DFT results

1. Cl5 F1 Ga1 Tl1 in P1, #1: BLYP volume of the conventional unit cell (8 atoms) 204.0 Å³, volume per atom 25.50 Å³
2. Hg2 Sr1 Y1 in Fm-3m, #225: PBE volume of the conventional unit cell (16 atoms) 457.3 Å³, volume per atom 28.58 Å³
3. Ge1 Ti1 Zr1 in P4/nmm, #129: PBEsol volume of the conventional unit cell (Z = 2) 105.8 Å³
4. Cd3 S1 Te2 in I-4m2, #119: PBE volume of the conventional unit cell 387.3 Å³, number of formula units Z 2